DFT results

* chalcopyrite manganese germanium diarsenide: HSEsol (remark: in its own antiferromagnetic order) total magnetic moment 0.00 μB/formula unit